Within r2SCAN+rVV10, a tetragonal TiAlN₂ (001) [rock salt (100)]/rhombohedral Bi₂Te₃ (0001) stack is found to have a shortest interatomic distance across the interface of 2.93 Å.